Simulation summary

crystal, space group, theory, reflectance (450 nm) [%], reflectance (550 nm) [%], reflectance (633 nm) [%], reflectance (650 nm) [%]
Sc₅NbRu₆, No. 71, r2SCAN meta-GGA, 47, 48, 48, 47
HfNi₄Rh, No. 216, r2SCAN meta-GGA, 59, 61, 61, 62
LaFe, R-3m, r2SCAN+rVV10, 56, 58, 57, 58
AgSnTe₂, No. 166, r2SCAN+rVV10, 62, 37, 44, 48
MgPd12Al3, P4/mmm, r2SCAN meta-GGA, 61, 64, 61, 60
Y2IrCu, Fm-3m, r2SCAN meta-GGA, 40, 36, 46, 47
gamma-gallium, -, r2SCAN meta-GGA, 85, 85, 85, 85
USbS, No. 129, r2SCAN meta-GGA, 34, 36, 43, 45
Sc₄WRu₅, No. 123, r2SCAN meta-GGA, 48, 49, 56, 55
YMg₃Pd₁₂, No. 123, r2SCAN meta-GGA, 58, 52, 52, 52
ZnSb (zinc monoantimonide), No. 44, r2SCAN+rVV10, 39, 42, 50, 51
MnFeIrAl, F-43m, r2SCAN meta-GGA, 54, 50, 51, 51